Formula; Space group; Case; Functional; Remark; Result
elpasolite GaKCs₂F₆; -; -; HSE06+BSE; -; "binding energy of the lowest direct exciton 1.810 eV; energy of the lowest bright exciton 7.173 eV; refractive index at 589 nm with excitons 1.552"
CoRh₄CuGa₂ intermetallic; P4/mmm; -; r²SCAN; -; "width of hyperbolic range 0.00 eV; mean interband ε2 from 800 to 2500 nm 30"
MoNi2Rh; Pnma; -; r²SCAN; -; mean interband ε2 from 800 to 2500 nm 57
Zr(PO4)F; C2/c; interstitial O; r2SCAN with HSE06 band edges; -; "transition level above valence band (+1/0) 1.35 eV; transition level below conduction band (+1/0) 4.79 eV; transition level above valence band (0/-1) 2.39 eV; transition level below conduction band (0/-1) 3.75 eV"
HfZrO4; Pc; Al on Zr's site next to Ta on Hf's site, an ordered alloy; HSE06; some electrons of Al_Zr–Ta_Hf(-3) may be the host's own; binding energy (positive if they attract) (Al_Zr(-1) + Ta_Hf(-2) → Al_Zr–Ta_Hf(-3)) -0.01 eV
Ca₈Au₂Zn intermetallic; Cm; -; r²SCAN; -; states at Fermi level with spin-orbit coupling 0.69 per eV per atom
Be2SnGeP4; I-4; Al on Sn's site, in the growth that favours it most; r2SCAN with HSE06 band edges; -; formation energy with Fermi level in mid gap 0.04 eV
amorphous Si:H (12 at.% H, 2.167 g/cc); -; -; r2SCAN+rVV10; "a learned potential made the glass; this method failed its lab check; its conductivities tend to be low"; Allen-Feldman thermal conductivity (600 K) 0.686 W/(m K)
TaNbMo₈ intermetallic; P1̄; -; PET-MAD-S 1.6 (machine-learned potential); -; "transverse speed of sound in a polycrystal 2.945 km/s; elastic Debye temperature 386.4 K"
jarandolite CaB₃O₇H₃; -; -; r²SCAN; -; "field gradient Vzz (Ca) -2.60 ×10²¹ V/m²; field gradient's asymmetry (Ca) 0.95; quadrupole coupling size (Ca) 2.57 MHz; highest NQR line (Ca) 0.497 MHz"
Si; -; Ptᵢ, in the growth regime where the defect forms most readily; r2SCAN with HSE06 band edges; further charges may be stable; "formation energy with Fermi level at valence band top (charge +3) 3.31 eV; formation energy with Fermi level at valence band top (charge +2) 2.63 eV; formation energy with Fermi level at valence band top (charge +1) 2.53 eV; formation energy with Fermi level at valence band top (charge 0) 2.49 eV; formation energy with Fermi level at valence band top (charge -1) 3.99 eV"
RbIn2ClBr2; I4/mmm; -; r²SCAN; -; computed smallest direct gap 2.054 eV
MgHg2S3; Cm; Imm2 order; r²SCAN; -; "onset of strong absorption (10 per μm) 2.421 eV; reflectance at 589 nm 22.52 %; refractive index at 589 nm 2.766; extinction coefficient at 589 nm 0.312; refractive index at 193 nm 2.488; extinction coefficient at 193 nm 1.183"
BaSr₂Zn₆ intermetallic; P6/mmm; -; r²SCAN; -; "quadrupole coupling size (Sr) 16.4 MHz; highest NQR line (Sr) 2.74 MHz; field gradient Vzz (Zn) 6.77 ×10²¹ V/m²; field gradient's asymmetry (Zn) 0.05; quadrupole coupling size (Zn) 20.0 MHz; highest NQR line (Zn) 5.99 MHz"
hafnium titanium nitride HfTi₂N₃; Immm; -; r²SCAN; -; magnetic moment 0.00 μB/atom
yttrium hafnium germanide Y₂HfGe₂; P4/mbm; -; r²SCAN; -; "electrons per atom (filled shells, Y 4d) 2.1; band centre from the Fermi level (filled shells, Y 4d) -2.01 eV; electrons per atom (filled shells, Hf 5d) 2.8; band centre from the Fermi level (filled shells, Hf 5d) -1.48 eV; electrons per atom (filled shells, Ge 4s) 1.3; band centre from the Fermi level (filled shells, Ge 4s) -8.48 eV"
indium aluminum germanide InAlGe₂; P4/mmm; -; HSE06; "doubtful: it relaxed to a cell whose proportions differ from the given one's by over 8%; without LO-TO splitting"; highest zone-center phonon 224 cm-1
BaSrPtZn intermetallic; R3m; -; r2SCAN+rVV10; -; "quadrupole coupling size (Sr) 4.91 MHz; highest NQR line (Sr) 0.818 MHz; field gradient Vzz (Zn) 9.10 ×10²¹ V/m²; field gradient's asymmetry (Zn) 0.00; quadrupole coupling size (Zn) 26.8 MHz; highest NQR line (Zn) 8.05 MHz"
PbTiO3/KNbO3 on KNbO3(001); -; -; a dielectric-dependent hybrid+SOC; -; "hole barrier from the first layer into the second 1.000 eV; computed first layer's gap 2.359 eV; computed second layer's gap 2.889 eV"
amorphous antimony-selenium (37 at.% Sb and 63 at.% Se); -; -; r2SCAN+rVV10; a learned potential made the glass; "density 5.187 g/cm³; mean bond length 2.645 Å; formation energy -0.161 eV/atom"
Li2(OH)Cl; P4mm; -; r2SCAN+rVV10; -; electron effective mass 0.51 m_e
SrAg4Ga2; P42/mnm; -; r²SCAN; -; "nearest neighbours (Ag–Ga) 2.68 Å; nearest neighbours (Sr–Ga) 3.28 Å"
Ti3TaMn; C2/m; -; r²SCAN; -; elastic constant (C46) -0.2 GPa
cubic CdSe (110)/cubic PbSe (110) stack; -; -; r2SCAN+rVV10 with HSE06 band edges; -; valence offset (film less substrate) -0.982 eV